Computed values

Pbcn Mo2C(101) on I-42m Zr3GeO8(101)
functional: r2SCAN+rVV10
remark: this method failed a lab check: work of separation
work per unit area to separate the interface into two free surfaces: 2.27 J m⁻²

La2RuAl3 (P63/mmc)
functional: r²SCAN
atomic volume: 21.2 A^3/atom

struvite-type KMgAsO₄·6H₂O, p-type conduction
functional: r2SCAN with spin–orbit coupling
remark: The holes are so heavy that they may hop rather than move in bands, which the calculation assumes
600 K Seebeck coefficient when doped to 1e+18 carriers per cubic centimeter: 878 μV/K
600 K Seebeck coefficient when doped to 1e+19 carriers per cubic centimeter: 680 μV/K
600 K Seebeck coefficient when doped to 1e+20 carriers per cubic centimeter: 482 μV/K
600 K Seebeck coefficient when doped to 1e+21 carriers per cubic centimeter: 283 μV/K

As₂BaO₁₁Ta₂ (R-3m), conduction-band electrons
functional: r2SCAN with spin–orbit coupling
600 K Seebeck coefficient when doped to 1e+18 carriers per cubic centimeter: -581 μV/K
600 K Seebeck coefficient when doped to 1e+19 carriers per cubic centimeter: -383 μV/K
600 K Seebeck coefficient when doped to 1e+20 carriers per cubic centimeter: -190 μV/K
600 K Seebeck coefficient when doped to 1e+21 carriers per cubic centimeter: -94 μV/K

OTi₆ (P-31c), at a temperature of 600 K
functional: r²SCAN
remark: metallic, and in good metals electrons carry most of the heat; by r2SCAN, their part is 7.7 W/(m K) at 300 K; the lattice part leaves out scattering by electrons, so may be too high
κ_ph ∥ a: 4.8 W/m-K
κ_lat (b axis): 4.8 W/m-K
lattice thermal conductivity along the c axis: 7.4 W/m-K

cubic perovskite CsCaCl3 (Pm-3m)
functional: vdW-DF3-opt2
formation enthalpy: -2.52 eV atom⁻¹

Ba₂NiPt (R3m)
functional: r2SCAN with spin–orbit coupling
μ_orb of Ni (spins ∥ a): 0.012 μB

Mg2Ge (P4/nmm), Al substituting for Mg (12-fold site), 1 in 16
functional: r2SCAN+SOC
substitution energy: 0.28 eV